Computed values

orthorhombic Sc2TeSe2 in Immm by a calculation of effective masses (r²SCAN on HSE06+D3's structure, without spin-orbit coupling) -> abs(Ev↑ − Ev↓) 0.00 eV